r2SCAN+U predicts that CoCsF₆K₂ (P-1, No. 2) has a unit cell volume (20 atoms) of 346.0 Å³.